DFT results

r²SCAN with HSE06 band edges predicts that Bi vacancy in BiZn2VO6 in P-1 has a ZPL energy for electron capture by the -2 charge state of 1.99 eV, a reorganisation energy λ for electron capture by a centre of charge -2 of 1.12 eV, an avg. phonon energy (e⁻ capture at q = -2) of 36 meV, a lower limit of the Huang-Rhys parameter for electron capture at q = -2 of 31.3, a classical nonradiative multiphonon (NMP) barrier for electron capture in charge state -2 of 0.17 eV and an E$_{em}$ (radiative e⁻ capture, initial charge -2) of 0.87 eV.